Computed values

crystal & symmetry & functional & result \\
\hline
Be$_7$C$_2$Ni & #139 & DFT-r2SCAN & unit cell volume (Z = 4) 295.2 Å³ \\
Zn2PbSrCl8 & I-4 & PET-OMat-S (machine-learned potential) & unit cell volume 631.7 Å³; number of formula units Z 2; volume per atom 26.32 Å³ \\
Sb$_2$Se$_3$TeY$_6$ & #12 & r²SCAN+rVV10 & unit cell volume 634.1 Å³; number of formula units Z 2 \\
AgCuPt$_4$ & #119 & MACE-MPA-0 (machine-learned potential) & unit cell volume 202.7 Å³; number of atoms in the cell 12 \\
Hg$_3$MgTe$_4$ & #215 & DFT-r2SCAN & unit cell volume 280.4 Å³; number of formula units Z 1; volume per atom 35.05 Å³ \\
Al$_2$AsSb & #160 & PET-OMAD-S (machine-learned potential) & unit cell volume (hexagonal axes) 311.2 Å³; number of formula units Z 3; volume per atom 25.93 Å³ \\
CaF$_6$HgSr & #44 & DFT (LDA) & unit cell volume (18 atoms) 249.6 Å³ \\
PbTiO2Se & Pmm2 & DFT-PBE & unit cell volume (5 atoms) 95.43 Å³; volume per atom 19.09 Å³ \\